According to HSE06 with spin–orbit coupling, CdZnTe<sub>2</sub> (P3m1, #156) has an undoped electrical conductivity over relaxation time along the a axis at 900 K of 0.00064 ×10¹⁸ per Ω m s and a σ<sub>cc</sub>/τ at zero doping and T = 900 K of 0.00051 ×10¹⁸ per Ω m s.

According to r²SCAN with spin–orbit coupling, SiTe (Cmc21) (remark: The undoped crystal's own electrons and holes change the coefficient by 10 μV/K or more up to 10¹⁸ per cm³ at 600 K and up to 10¹⁹ at 900 K, and the second set's often at heavier doping and lower temperature too. Those values, of which some even have their sign reversed, hang on the gap, and on giving electrons and holes the same relaxation time. r2SCAN usually makes a gap too narrow. HSE06 gives these bands a gap of 0.91 eV) has a σ<sub>cc</sub>/τ at zero doping and T = 300 K of 4.8e-05 ×10¹⁸ per Ω m s, a σ<sub>cc</sub>/τ at zero doping and T = 600 K of 0.056 ×10¹⁸ per Ω m s and a σ<sub>cc</sub>/τ at zero doping and T = 900 K of 0.74 ×10¹⁸ per Ω m s.